[DFT-HSE06] BrCl₄LiSn₂ (C2/m): computed minimum vertical gap between the valence and conduction bands = 3.42 eV, computed energy gap including spin-orbit interaction = 3.32 eV, computed minimum direct band gap with spin-orbit coupling = 3.32 eV
[DFT-PBEsol] GeMg₄Se₅ (I4/m), +0.5% biaxial strain in the (001) plane: volume per atom = 21 Å^3/atom
[PBE0] monoclinic HfO2 (P21/c), S on O's site next to a vacancy of O (remark: S_O–v_O(+6) is lower with its parts further apart; S_O–v_O(+6) has rearranged away from the named sites; S_O–v_O(+6) may not be converged; the host may rearrange around S_O–v_O(+6); a level of S_O–v_O may be missing): (6+/4+) thermodynamic transition level above the valence band edge = 1.04 eV
[r2SCAN+rVV10] Ag₂Cl₈InPb (P2/m): DOS at the Fermi level (SOC included) = 0.29 per eV per atom
[r2SCAN+rVV10 with HSE06 band edges] orpiment (As₂S₃), substitutional N on the S site (NS), site 4e at 0.39 0.62 0.9: ZPL (e⁻ capture at q = 0) = 1.92 eV, E_rel (e⁻ capture at q = 0) = 0.46 eV, mean energy of the phonons coupled to electron capture by a center of charge 0 = 35 meV, lower-bound estimate of the Huang–Rhys parameter S for electron trapping in charge state 0 = 13.1, classical barrier for electron capture by multiphonon emission at a center of charge 0 = 1.15 eV, free-to-bound emission peak (radiative electron capture, initial q = 0) = 1.46 eV
[DFT-r2SCAN] NiPtSi₂ (P2₁/m): elastic stiffness C44 = 84.3 GPa, elastic stiffness C55 = 124 GPa, elastic stiffness C66 = 101 GPa, elastic stiffness C15 = -7.2 GPa, elastic stiffness C25 = -8.5 GPa, elastic stiffness C35 = -5.4 GPa
[r2SCAN with spin–orbit coupling] MgSO₄·H₂O (C2/c), n-type conduction: S at carrier concentration 1e+18 cm⁻³ and T = 900 K = -550 uV/K, S at carrier concentration 1e+19 cm⁻³ and T = 900 K = -353 uV/K, S at carrier concentration 1e+20 cm⁻³ and T = 900 K = -168 uV/K
[r2SCAN+rVV10] AgBi₄Pt₃Sr₂ (P4̄m2): electric field gradient Vzz at Sr = -1.11 ×10²¹ V/m², asymmetry parameter of the electric field gradient at Sr = 0.95, modulus of the strontium nuclear quadrupole coupling e²Qq/h = 8.18 MHz, highest Sr NQR frequency = 1.26 MHz, electric field gradient Vzz at Ag = -1.33 ×10²¹ V/m², asymmetry parameter of the electric field gradient at Ag = 0.00
[DFT-r2SCAN] P₄Y₃Zr (Cmmm): worst-axis resistivity scaling figure of merit ρ0 × λ = 24.7 ×10⁻¹⁶ Ω m²
[DFT-r2SCAN] Ga₄La₂Rh₅ (Fmmm): CIE 1976 lightness = 78, a* = 2, CIELAB b* = 2, CIELAB chroma C* = 3
[r2SCAN+rVV10] ordered InSb₀.₅P₀.₅ (110) surface (I4̄2d), outermost layer In, subsurface SbP, from the bulk band edges: surface electron affinity χ = 4.5 eV
[DFT-r2SCAN] BiCMgY₂ (P4/mmm) (remark: metallic, and in good metals electrons carry most of the heat): K/μ = 1.42, longitudinal wave velocity = 4.96 km/s, sound velocity vT (shear mode) = 2.99 km/s, mean sound velocity vm = 3.31 km/s, Debye temp. = 352 K, κL,min = 0.78 W m⁻¹ K⁻¹